Simulation summary

Within PBEsol, La2Ru2GeSi [P4mm] (at 6 GPa) is found to have a lowest optical phonon at the zone centre (negative if imaginary) of 101.2 cm⁻¹. Within r²SCAN, Cu1 Gd1 O2 [#194] is found to have a lowest optical phonon at the zone centre (negative if imaginary) of 29.01 cm⁻¹. F3 K1 Tl1 [#2] was studied in r²SCAN, where its energy of formation equals -2.41 eV per atom. The (10-1) facet of F6 Na3 Sc1 [#14] (top layer F, then F, from the bulk band edges) was studied in r²SCAN, where its surface electron affinity equals 0.75 eV. Within r²SCAN, Mg2Ru5GeSi2 [P4/mbm] is found to have a nearest neighbours (Ru–Si) of 2.35 Å, a nearest neighbours (Ru–Ge) of 2.55 Å and a nearest neighbours (Mg–Si) of 2.74 Å. Within r²SCAN, a vacancy of O next to a vacancy of Si in α-quartz SiO2 [P3221] (remark: a lower state of v_O–v_Si(+2) may be missing; v_O–v_Si(+2) may not be converged) is found to have a metastable transition level above valence band (+2/+1) of 1.39 eV. Within r²SCAN, CaRhF6 [P312] is found to have an energy above hull of 0.0 meV/atom, a cohesive energy of 4.27 eV/atom and a density of 3.72 g/cm³. Within HSE06, the Ir_Si defect in non-crystalline N18.18O45.45Si36.36 (site-averaged) (remark: this method failed its lab check in oxides; a learned potential made the glass; HSE06 spreads holes too much in silica) is found to have a transition level above valence band (+1/0) of 0.90 eV, a transition level below conduction band (+1/0) of 4.55 eV, a transition level above valence band (0/-1) of 2.62 eV, a transition level below conduction band (0/-1) of 2.83 eV, a transition level above valence band (-1/-2) of 4.54 eV and a transition level below conduction band (-1/-2) of 0.91 eV. Within r²SCAN, Au1 Mg2 Y1 [#216] is found to have a states at the Fermi level per eV per atom of its element (Y 4d) of 1.04 and a states at the Fermi level per eV per atom of its element (Au 5d) of 0.053. Within PET-MAD-S 1.6+D3(BJ) (machine-learned potential), MgSc2Te4 [R-3m] is found to have a lowest optical phonon at the zone centre (negative if imaginary) of 36.91 cm⁻¹. Within r²SCAN, In2 Ni2 Sc1 [#129] is found to have a resistivity times mean free path along worst axis of 48.7 ×10⁻¹⁶ Ω m². YTiN2 [R-3m] was studied in r²SCAN, where its density equals 5.83 g/cm³, its energy above competing phases equals 120 meV/atom, its cohesive energy equals 6.43 eV/atom and its states at Fermi level equals 0.33 per eV per atom. Al1 Fe6 Si1 [#123] was studied in HSE06 (remark: doubtful: it relaxed to a cell whose proportions differ from the given one's by over 8%), where its elastic constant C44 equals 125.9 GPa and its largest spin moment on one atom equals 3.100 μB. Within r2SCAN+D4, S1 Se1 W1 [#164] (temperature: 300) is found to have a lattice thermal conductivity along c at 300 K by the Boltzmann equation in r2SCAN of 0.85 W/(m K). D022 NbAl3 [I4/mmm] (at 600 K) was studied in r²SCAN, where its median speed (heat carriers along the worst direction) equals 3.3 km/s and its median lifetime (heat carriers along the worst direction) equals 5.5 ps. Within r2SCAN+rVV10, Au1 P1 S2 [#6] (600 K) is found to have a lattice thermal conductivity (a) of 4.8 W/(m K), a lattice thermal conductivity (b) of 7.8 W/(m K) and a lattice thermal conductivity (c) of 1.5 W/(m K). Ba2CaRuO6 [Fm-3m] was studied in r²SCAN, where its interband ε2 (0.5 eV) equals 1.3, its interband ε2 (0.75 eV) equals 0.17, its interband ε2 (1 eV) equals 0.15, its interband ε2 (1.25 eV) equals 0.47, its interband ε2 (1.5 eV) equals 0.88 and its interband ε2 (2 eV) equals 4.3. In the lab, B1 S1 (rhombohedral (r-B1 S1), R-3m) shows an optical gap of 3.1 eV (powder, absorption onset at 400 nm, p-type, UV-vis absorption). B1 S1 [#42] (lattice parameters set to BSe values) was studied in r2SCAN+D3(BJ), where its calculated band gap equals 1.85 eV. Within r2SCAN+rVV10, C13H21Cl2Ir [#2] is found to have a cohesive energy with spin-orbit coupling of 4.46 eV/atom. Co3 W1 [#187] was studied in rVV10, where its net moment equals 0.98 μB per atom. C1 S3 Sc4 [#65] was studied in LDA (VWN), where its calculated band gap equals 0.00 eV. Within r2SCAN with HSE06 band edges, the Mg_Si defect in bridgmanite (MgSiO3) (remark: further charges may be stable) is found to have a zero phonon line (electron capture at charge -1) of 5.94 eV, a relaxation energy (electron capture at charge -1) of 1.66 eV, a mean phonon energy (electron capture at charge -1) of 83 meV, a lower bound on the Huang Rhys factor (electron capture at charge -1) of 20.0, a classical barrier to nonradiative capture (electron capture at charge -1) of 2.75 eV and an emission peak if radiative (electron capture at charge -1) of 4.28 eV. Within HSE06, a random alloy of Ge0.929Zr0.071O2 [P42/mnm] is found to have a calculated band gap with spin-orbit coupling of 3.75 eV and a calculated gap bowing of 1.47 eV. Co1 La8 Ni1 Pt2 [#10] was studied in r²SCAN, where its states at the Fermi level equals 0.77 per eV per atom. Mobile holes (h⁺) in Ga4 Ge1 Sb2 Se1 [#121] was studied in r2SCAN + SOC (remark: The undoped crystal's own electrons and holes change the coefficient by 10 μV/K or more up to 10¹⁹ per cm³ at 600 K and up to 10¹⁹ at 900 K, and the second set's often at heavier doping and lower temperature too. Those values, of which some even have their sign reversed, hang on the gap, and on giving electrons and holes the same relaxation time. r2SCAN usually makes a gap too narrow. HSE06 gives these bands a gap of 0.58 eV), where its Seebeck coefficient at 900 K (doping 1e+18 per cm³) equals -104 μV/K, its Seebeck coefficient at 900 K (doping 1e+19 per cm³) equals 93 μV/K, its Seebeck coefficient at 900 K (doping 1e+20 per cm³) equals 222 μV/K and its Seebeck coefficient at 900 K (doping 1e+21 per cm³) equals 99 μV/K. Al1 Cu2 In1 S4 [#82] was studied in r²SCAN, where its static permittivity equals 9.3. Sc3Al5 [Cmcm] was studied in r²SCAN, where its density equals 3.00 g/cm³. Ag1 Al2 Y5 [#140] was studied in r²SCAN, where its absorption of a small sphere in water (400 to 700 nm) equals 33 μm²/μm³ and its absorption of a small sphere in water (700 to 1350 nm) equals 5.0 μm²/μm³. the CaO2H2(0001)/Ca2Pt3O8(0001) interface was studied in r2SCAN+rVV10 with HSE06 band edges, where its valence offset (film less substrate) equals -2.50 eV and its conduction offset (film less substrate) equals 0.680 eV. Al1 Fe4 Nb1 [#216] was studied in r²SCAN, where its wavelength (dip in reflectance) equals 400 nm and its reflectance (dip in reflectance) equals 52 %. Within r²SCAN, Al1 C1 Mo2 [#166] is found to have an energy of formation of -0.12 eV per atom. Ga10 O20 Sr3 Ti1 [#12] was studied in r2SCAN shifted to the HSE06 gap, where its refractive index at long wavelengths equals 1.81, its electronic permittivity equals 3.29, its refractive index at 589 nm equals 1.85, its birefringence at long wavelengths equals 0.058, its birefringence at 589 nm equals 0.064 and its Abbe number equals 37.